Compound  Space group  System  Method  Remark  Result
Ba2B10O17  P-1  electrons  HSE06 + spin-orbit coupling  -  thermoelectric power (TEP) at room temperature with doping of 1e+18 per cubic centimetre -431 μV K⁻¹; thermoelectric power (TEP) at room temperature with doping of 1e+19 per cubic centimetre -238 μV K⁻¹; thermoelectric power (TEP) at room temperature with doping of 1e+20 per cubic centimetre -89 μV K⁻¹
Al4Fe3  I4/mmm  -  r2SCAN meta-GGA  -  average interband dielectric loss factor ε″ over the 800–2500 nm band 18
ScBaSe2F  P4/mmm  -  r2SCAN meta-GGA  -  r2SCAN gap without SOC 1.30 eV
Fr2PbI2Cl2  I4/mmm  -  r2SCAN+rVV10  -  size of the I NMR quadrupolar coupling CQ 271 MHz; highest-frequency I NQR line 81.3 MHz; principal component of the electric field gradient at the chlorine site 8.39 ×10²¹ V/m²; asymmetry parameter of the electric field gradient at Cl 0.20; size of the Cl NMR quadrupolar coupling CQ 16.6 MHz; highest-frequency Cl NQR line 8.34 MHz
In6TeO12  R-3  V(In), optimal growth conditions for forming the defect  r2SCAN with HSE06 band edges  further charges may be stable  formation energy with the Fermi level at midgap 5.62 eV
GaZnKBr4  P21/m  -  r2SCAN + spin-orbit coupling  -  valence-band spin-splitting energy 0.00 meV; spin-splitting parameter α of the valence band 0.00 eV Å; conduction band spin-splitting energy 0.00 meV; coefficient α of the linear-in-k spin splitting in the conduction band 0.00 eV Å
amorphous Ga2O3–SnO2–ZnO (25.8 mol% Ga2O3, 47.8 mol% SnO2, 26.4 mol% ZnO)  -  -  r2SCAN+rVV10  a learned potential made the glass; this method failed its lab check; its conductivities tend to be low  AF thermal conductivity at 600 K 0.940 W m⁻¹ K⁻¹
GaIrCoNb  I-4m2  -  r2SCAN meta-GGA  -  density of states at the Fermi level 0.24 per eV per atom
BaAgMnCl6  P-31c  -  r2SCAN+U+rVV10  -  density of states at the Fermi level 0.21 per eV per atom
Fe2Ba4S4I5  I4/m  -  r2SCAN+rVV10  without LO-TO splitting  highest phonon wavenumber at q = 0 (without LO–TO splitting) 399 cm-1
ZrGe2  Cmcm  (021) surface  r2SCAN meta-GGA  -  E_vac − EF 4.67 eV
In2Pt3Zr2  R-3m  -  SevenNet-l3i5 (machine-learned potential)  -  bulk modulus 120 GPa
MoNS  R-3m  -  r2SCAN+rVV10  -  mass density 5.76 g/cm³; energy above the lowest-energy combination of other phases 90 meV/atom; E_coh 5.28 eV atom⁻¹
GaBr2  C2/m  -  rVV10  doubtful: it relaxed to a cell whose proportions differ from the given one's by over 8%  lowest optical phonon frequency at Γ (imaginary shown as negative) 30.57 cm-1
CuRh9Ti2  P4/mmm  -  HSE06 hybrid DFT  -  D(E) averaged from about 0.4 eV below to about 0.4 eV above EF 0.582 states/eV per atom
Th2NaK3O6  C2/c  N(O), Wyckoff position 8f (0.15, 0.27, 0.65)  r2SCAN with HSE06 band edges  -  free-to-bound emission linewidth at room temperature (electron capture in charge state 0) 0.58 eV
PbSnPd6In4  C2/m  +1% equibiaxial strain in (100)  HSE06 hybrid DFT  -  D(E) averaged from about 0.4 eV below to about 0.4 eV above EF 0.247 states/eV per atom
ScMo2Al4  I4/mmm  -  r2SCAN meta-GGA  -  C11 257 GPa; C12 106 GPa; C13 64.5 GPa; C33 329 GPa; C44 80.5 GPa; C66 123 GPa
Ir4Ge5  P-4c2  (100) facet, Ge-terminated, with Ge and 4 Ir beneath, from the bulk band edges  HSE06 hybrid DFT  -  surface IP 4.51 eV
hexagonal C(0001) on rhombohedral KNdS2(10-14)  -  -  r2SCAN+rVV10  this method failed a lab check: work of separation  ideal work of separation 0.320 J/m²
Cr2HfN  P4/nmm  -  MACE-MPA-0 (machine-learned potential)  -  lowest optical phonon frequency at Γ (imaginary shown as negative) 94.66 cm-1
CuPtZr4  Cmmm  -  r2SCAN meta-GGA  -  mean Bader charge on platinum atoms -2.09 e; mean Bader charge on copper atoms -1.00 e
Zn3RhHf4  P4/mmm  -  r2SCAN meta-GGA  -  density of states at the Fermi level with spin-orbit coupling 0.38 per eV per atom; cohesive energy with SOC 4.62 eV atom⁻¹
CBrN  Pmmn  at 1.5 gigapascals  TASK  -  harmonic mean of the directional hole effective masses 1.658 m_e
BN  F-43m  As migration by the vacancy mechanism, zinc-blende, on N's site, paired with a vacancy of N, charge +1  r2SCAN meta-GGA  -  three-dimensional migration energy 7.25 eV; maximum E_saddle among steps that move the dopant 4.75 eV
V4Cu3YO12  C2/m  -  r2SCAN+U  -  bulk resistivity times mean free path along the axis where the product is largest 282 ×10⁻¹⁶ Ω m²; spin polarisation of the current 100 %
C12H10Se2  P21/c  -  HISS  -  calculated bandgap 3.23 eV
Ti6GaAs2  P-62m  -  AM05  -  heat of formation -0.75 eV atom⁻¹
Nb3Ti3Ge2  R32  -  r2SCAN meta-GGA  -  mean Bader charge on titanium atoms 0.99 e; mean Bader charge on niobium atoms 0.00 e; mean Bader charge on germanium atoms -1.49 e
LaNiCuAl  R3m  (10-11) surface, ending in Cu over La  r2SCAN meta-GGA  -  E_vac − EF 3.62 eV
In3ZnCa2  Cm  -  HSE06 hybrid DFT  -  D(E) averaged from about 0.2 eV below to about 0.2 eV above EF 0.275 states/eV per atom
Hf4C2BiTe  P-6m2  -  r2SCAN meta-GGA  -  ε″ (interband, 0.5 eV) 37; ε″ (interband, 0.75 eV) 44; ε″ (interband, 1 eV) 30; ε″ (interband, 1.25 eV) 25; ε″ (interband, 1.5 eV) 22; ε″ (interband, 2 eV) 16